{"compound": "ZnSiO₃ ilmenite", "method": "PET-OMat-S (machine-learned potential)", "volume of the conventional unit cell (hexagonal axes) [Å³]": 280.3, "number of formula units Z": 6, "volume per atom [Å³]": 9.343}
{"compound": "WMoC2", "space_group": "Imm2", "method": "r2SCAN", "unit cell volume (8 atoms) [Å³]": 83.04}